{"formula": "Ba₃Ag₂P₄", "sg": "C2/m, #12", "xc": "r2SCAN+rVV10", "unit cell volume (18 atoms) [Å³]": 448.7, "volume per atom [Å³]": 24.93}
{"formula": "Ta₂NbP₃", "sg": "R32, #155", "xc": "PET-OMAD-S (machine-learned potential)", "cell volume V (hexagonal axes, Z = 3) [Å³]": 278.5}
{"formula": "Ru5PdGa6", "sg": "Immm", "xc": "r2SCAN", "volume of the conventional unit cell (24 atoms) [Å³]": 326.0}
{"formula": "orthorhombic PdGe", "xc": "r2SCAN", "volume of the conventional unit cell (Z = 4) [Å³]": 129.2}
{"formula": "Ni₃Cu₄", "sg": "I4/mmm, #139", "xc": "r2SCAN", "unit cell volume (14 atoms) [Å³]": 153.9}
{"formula": "RbLi₂BO₃", "sg": "Pnma, #62", "xc": "r2SCAN+rVV10", "volume of the unit cell (Z = 4) [Å³]": 332.9}
{"formula": "Nb31WGe15B", "sg": "Cm", "xc": "r2SCAN", "cell volume (Z = 2) [Å³]": 1620}
{"formula": "FeCo₂Al₈", "sg": "Immm, #71", "xc": "MACE-MPA-0 (machine-learned potential)", "remark": "not the ground state", "unit cell volume (22 atoms) [Å³]": 293.8}
{"formula": "ordered Al₂Se₁.₅S₀.₅Te", "sg": "Cm, #8", "xc": "B1WC", "cell volume (20 atoms) [Å³]": 539.3}
{"formula": "ordered Hf₀.₅Zr₀.₅N", "sg": "P4/mmm, #123", "xc": "PBEsol", "cell volume (4 atoms) [Å³]": 46.25}
{"formula": "CoAg₂Cu₂", "sg": "I4/mmm, #139", "xc": "MACE-MPA-0 (machine-learned potential)", "volume of the conventional unit cell (10 atoms) [Å³]": 142.5}
{"formula": "Bi2Te3", "sg": "R-3m", "xc": "PBE+D3(BJ)", "unit cell volume (hexagonal axes) [Å³]": 504.6, "number of atoms in the cell": 15}
{"formula": "CsCu2F5", "sg": "C2/c", "xc": "r2SCAN", "unit cell volume [Å³]": 495.7, "number of atoms in the cell": 32}
{"formula": "Sn2GePb2", "sg": "R-3m", "xc": "PET-MAD-S 1.6 (machine-learned potential)", "volume of the conventional unit cell (hexagonal axes) [Å³]": 1052, "number of formula units Z": 6}
{"formula": "UCuAs2", "sg": "P4/nmm", "xc": "r2SCAN", "unit cell volume [Å³]": 151.8, "number of formula units Z": 2}
{"formula": "TaNb₅", "sg": "Cmmm, #65", "xc": "r2SCAN", "volume of the unit cell (Z = 2) [Å³]": 216.3}
{"formula": "FePd₇", "sg": "Fm-3m, #225", "xc": "PBEsol", "unit cell volume [Å³]": 457.3, "number of atoms in the cell": 32}
{"formula": "KLaSn₂O₆", "sg": "P4/mmm, #123", "xc": "BLYP+D3(BJ)", "unit-cell volume [Å³]": 140.0, "number of atoms in the cell": 10}
{"formula": "NaK₂Br₃", "sg": "I4/mmm, #139", "xc": "PBEsol", "unit cell volume [Å³]": 388.1, "number of atoms in the cell": 12}
{"formula": "Sr₆ZnBi₂", "sg": "P-62m, #189", "xc": "MACE-MPA-0 (machine-learned potential)", "unit cell volume (9 atoms) [Å³]": 347.1, "volume per atom [Å³]": 38.56}
{"formula": "AuNiSn", "sg": "P4/nmm", "xc": "MACE-MPA-0 (machine-learned potential)", "volume of the unit cell (Z = 2) [Å³]": 106.9}
{"formula": "ordered WS₁.₅Te₀.₅", "sg": "P3m1, #156", "xc": "PBE+D3(BJ)", "unit cell volume [Å³]": 113.4, "number of atoms in the cell": 6, "volume per atom [Å³]": 18.90}
{"formula": "BiFeO₃", "sg": "C2/c, #15", "xc": "r2SCAN", "cell volume V [Å³]": 631.2, "number of atoms in the cell": 40, "volume per atom [Å³]": 15.78}
{"formula": "ordered Ga₀.₅Al₀.₅P", "sg": "P3m1, #156", "xc": "GFN1-xTB (tight binding)", "unit cell volume [Å³]": 87.70, "number of atoms in the cell": 4}
{"formula": "BAlP₂", "sg": "P3m1, #156", "xc": "PET-OMAD-S (machine-learned potential)", "unit cell volume [Å³]": 62.90, "number of formula units Z": 1}
{"formula": "H2SO4", "sg": "C2/c", "xc": "HSE06+D3(BJ)", "volume of the unit cell (28 atoms) [Å³]": 307.2, "volume per atom [Å³]": 10.97}
{"formula": "Pb₂HfSnO₆", "sg": "P4/mmm, #123", "xc": "PBEsol", "unit cell volume [Å³]": 137.5, "number of formula units Z": 1}
{"formula": "rutile (TiO₂)", "xc": "r2SCAN", "unit cell volume [Å³]": 62.70, "number of formula units Z": 2, "volume per atom [Å³]": 10.45}
{"formula": "Ti2Ru3IrAl2", "sg": "I-4m2", "xc": "vdW-DF3-opt1", "unit-cell volume [Å³]": 220.5, "number of atoms in the cell": 16, "volume per atom [Å³]": 13.78}
{"formula": "HfMoCN", "sg": "P3m1, #156", "xc": "MACE-MPA-0 (machine-learned potential)", "unit cell volume (4 atoms) [Å³]": 45.36, "volume per atom [Å³]": 11.34}
{"formula": "WRh2", "sg": "Pnma", "xc": "r2SCAN", "volume of the conventional unit cell (12 atoms) [Å³]": 171.4}
{"formula": "Y4CoIrPd", "sg": "P2/m", "xc": "HSE06", "unit cell volume [Å³]": 311.3, "number of formula units Z": 2, "volume per atom [Å³]": 22.23}